Computed values

[r²SCAN+rVV10] hexagonal GST147, point defect Ta_{Sb} (site 2 of 2), 1 in 12: total spin magnetic moment of the cell = 2 μ_B, maximum atom-resolved spin moment = 1.224 μ_B
[BEEF-vdW] NpB6 [P4/mmm], neutral Np vacancy, 28-atom cell (remark: doubtful: the moment doesn't fit the electron count, so bands are partly filled on this k-mesh): total spin magnetic moment of the cell = 4.314 μ_B, maximum atom-resolved spin moment = 3.869 μ_B
[DFT-LDA] GeSe2 [Fdd2], Rh substituting for Ge (site 2 of 2), 1 in 12: total spin magnetic moment of the cell = 0.999 μ_B, maximum atom-resolved spin moment = 0.365 μ_B
[r2SCAN meta-GGA] Cr1 S4 Se2 W2 [P3m1, trigonal], point defect Cr_{i}×, 36-atom cell (remark: doubtful: the cells may be in different spin or electronic states, so their differences needn't come from the stated change): total spin magnetic moment of the cell = 14 μ_B, maximum atom-resolved spin moment = 3.874 μ_B
[DFT (PBEsol)] Al3 Ga1 In3 N7 [Cm, monoclinic], point defect C_{N} (site 7 of 7), 1 in 21 (remark: doubtful: the cell isn't fully relaxed): total spin magnetic moment of the cell = 0.996 μ_B, maximum atom-resolved spin moment = 0.308 μ_B
[DFT-LDA] I (elemental iodine) [P2/c, monoclinic], point defect I_{i}×, 32-atom cell (remark: doubtful): total spin magnetic moment of the cell = 0.010 μ_B, maximum atom-resolved spin moment = 0.000 μ_B
[mBEEF] Cr1 Ir1 Ti2 [P4/mmm, tetragonal], point defect Mn_{Cr}, 25% Mn (remark: doubtful): total spin magnetic moment of the cell = 2.426 μ_B, maximum atom-resolved spin moment = 1.441 μ_B
[MS-PBEl] Ca1 O3 Sr2 [P-3m1, trigonal], point defect Rb_{Sr}, 1 in 8: total spin magnetic moment of the cell = 0.999 μ_B, maximum atom-resolved spin moment = 0.117 μ_B
[r²SCAN+D3(BJ)-ATM] ordered MgSn0.5Si0.5N2 [I-4, tetragonal], point defect Al_{Si}, under -1.5% of biaxial strain in the (001) plane, 1 in 4: total spin magnetic moment of the cell = 1 μ_B, maximum atom-resolved spin moment = 0.118 μ_B
[r2SCAN meta-GGA] scheelite-type scandium orthovanadate, point defect Ni_{V}, 1 in 4: total spin magnetic moment of the cell = 3 μ_B, maximum atom-resolved spin moment = 1.432 μ_B
[DFT (PBEsol)] K2NiF4-type Ba2ZrO4, point defect Hf_{Ba}, 1 in 10 (remark: doubtful: the moment doesn't fit the electron count, so bands are partly filled on this k-mesh): total spin magnetic moment of the cell = 0.889 μ_B, maximum atom-resolved spin moment = 0.072 μ_B
[mBJ] Cl1 H1 S1 Zr1 [R3m, rhombohedral], point defect Vac_{Cl}×, 28-atom cell: total spin magnetic moment of the cell = 1 μ_B, maximum atom-resolved spin moment = 0.149 μ_B
[HSE06 hybrid DFT] O8 Sc2 V3 [C2/m, monoclinic], point defect N_{O} (next to 1 Sc and 2 V), 1 in 16: total spin magnetic moment of the cell = 9 μ_B, maximum atom-resolved spin moment = 1.608 μ_B
[r2SCAN meta-GGA] F6 Ga1 Na1 Sr1 [P312, trigonal], point defect Vac_{F}×, 27-atom cell: total spin magnetic moment of the cell = 1 μ_B, maximum atom-resolved spin moment = 0.146 μ_B
[N12] Cl6 In1 Na3 [R3, rhombohedral], point defect Pb_{Na} (site 3 of 3), 1 in 9: total spin magnetic moment of the cell = 1 μ_B, maximum atom-resolved spin moment = 0.344 μ_B
[HSE06 hybrid DFT] Ta3MnSe8 [Imm2], P substituting for Se (site 4 of 4), 1 in 16 (remark: not the ground state): total spin magnetic moment of the cell = 7.127 μ_B, maximum atom-resolved spin moment = 3.632 μ_B